Crystal	Space group	System	measured	Theory	Result
zinc blende CdSe	-	at 4.5 GPa	CdSe (hexagonal, P63mc) at ambient pressure: thermal conductivity = 0.09 W/(cm K)	PET-OMat-S (machine-learned potential)	average lattice thermal conductivity at room temperature 6.005 W/(m K); directionally averaged lattice thermal conductivity at room temperature without isotope scattering 6.171 W/(m K)
Sr₂FeO₃F	P4/nmm, No. 129	-	-	r2SCAN+U	E_f -2.91 eV per atom
LuBi₂S₄Cl	C2/m, No. 12	-	-	r2SCAN+rVV10	magnetization M 0.00 Bohr magnetons per atom
UHfC2	P4/mmm	-	-	r2SCAN	mean atomic volume 14.0 Å³ per atom